Calculated properties

cubic TaRuAs (F-43m), As-site S | r2SCAN with HSE06 band edges | transition level above valence band (+1/0): 1.32 eV | transition level below conduction band (+1/0): 0.00 eV
monoclinic Y4Al2O9, interstitial Y | DD-RSH-CAM (remark: further charges may be stable) | transition level above valence band (+3/+2): 6.22 eV | transition level below conduction band (+3/+2): 1.54 eV | transition level above valence band (+2/+1): 6.29 eV | transition level below conduction band (+2/+1): 1.47 eV | transition level above valence band (+1/0): 6.64 eV | transition level below conduction band (+1/0): 1.12 eV
monoclinic Tl3Cu3Ta2S8 (C2), Ta-site Mn | HSE06 hybrid DFT | transition level above valence band (0/-1): 0.90 eV | transition level below conduction band (0/-1): 1.72 eV | transition level above valence band (-1/-2): 1.20 eV | transition level below conduction band (-1/-2): 1.42 eV | transition level above valence band (-2/-3): 1.47 eV | transition level below conduction band (-2/-3): 1.15 eV
wurtzite-stannite Cu2HgSiS4, Si-site Al | r2SCAN with HSE06 band edges | transition level above valence band (0/-1): 0.07 eV | transition level below conduction band (0/-1): 1.57 eV
2H-copper indium oxide (P6_3/mmc), In-site Sn | r2SCAN with HSE06 band edges | transition level above valence band (+1/0): 1.58 eV | transition level below conduction band (+1/0): 0.10 eV
tetragonal arsenic anhydride, O vacancy, Wyckoff position 8b at (0.16, 0.26, 0.77) | DD-RSH-CAM (remark: further charges may be stable) | transition level above valence band (+2/0): 3.56 eV | transition level below conduction band (+2/0): 2.29 eV
hafnium zirconate (HfZrO4) (Pc), Zr-site La, ordered alloy | HSE06 hybrid DFT (remark: the host may rearrange around La_Zr(+1)) | transition level above valence band (+1/0): 0.53 eV | transition level below conduction band (+1/0): 5.06 eV
monoclinic Ca4SiN4 (P2_1/c), interstitial Si | HSE06 hybrid DFT (remark: further charges may be stable) | transition level above valence band (+4/+3): 0.34 eV | transition level below conduction band (+4/+3): 2.13 eV | transition level above valence band (+3/+2): 1.40 eV | transition level below conduction band (+3/+2): 1.06 eV | transition level above valence band (+2/+1): 1.41 eV | transition level below conduction band (+2/+1): 1.06 eV
orthorhombic Cd2ZnSe3 (Imm2), interstitial Se | HSE06 hybrid DFT | transition level above valence band (+2/+1): 0.21 eV | transition level below conduction band (+2/+1): 1.50 eV | transition level above valence band (+1/0): 0.27 eV | transition level below conduction band (+1/0): 1.44 eV
huntite-type holmium aluminium borate, Al on the Ho site | r2SCAN with HSE06 band edges (remark: 4f levels left out) | transition level above valence band (0/-1): 6.09 eV | transition level below conduction band (0/-1): 1.43 eV | transition level above valence band (-1/-2): 6.74 eV | transition level below conduction band (-1/-2): 0.79 eV
2H-WS2 (P63/mmc), Fe on W's site | HSE06 hybrid DFT (remark: further charges may be stable) | transition level above valence band (+1/0): 0.02 eV | transition level below conduction band (+1/0): 1.56 eV
LaSiBO5 (P31), P on Si's site | r2SCAN with HSE06 band edges | transition level above valence band (+1/-1): 4.80 eV | transition level below conduction band (+1/-1): 2.38 eV | transition level above valence band (-1/-3): 5.82 eV | transition level below conduction band (-1/-3): 1.36 eV